{"compound": "Ag1.5Cu0.5CdGeS4", "space_group": "Pmn21, #31", "system": "random solid solution", "method": "r²SCAN", "mixing enthalpy [meV/atom]": 6.9, "regular-solution coefficient of the mixing energy [eV per shared site]": 0.148, "ρ_calc [g/cm³]": 4.76, "unit-cell volume increase over the Vegard value [%]": -0.2}
{"compound": "Ru0.5Ag0.5", "space_group": "P63/mmc", "system": "random alloy", "method": "r²SCAN", "mixing enthalpy [meV/atom]": 482.5, "regular-solution coefficient of the mixing energy [eV per shared site]": 1.930, "ρ_calc [g/cm³]": 11.28, "unit-cell volume increase over the Vegard value [%]": 0.4}
{"compound": "Si0.5Ge1.5ON2", "space_group": "Cmc21, #36", "system": "random solid solution", "method": "r²SCAN", "mixing enthalpy [meV/atom]": 6.3, "regular-solution coefficient of the mixing energy [eV per shared site]": 0.084, "ρ_calc [g/cm³]": 4.18, "unit-cell volume increase over the Vegard value [%]": -0.2}
{"compound": "Ga0.933Au0.067Sb", "space_group": "F-43m, #216", "system": "random solid solution", "method": "r2SCAN+rVV10", "mixing enthalpy [meV/atom]": 9.2, "regular-solution coefficient of the mixing energy [eV per shared site]": 0.295, "ρ_calc [g/cm³]": 5.84, "unit-cell volume increase over the Vegard value [%]": 0.0}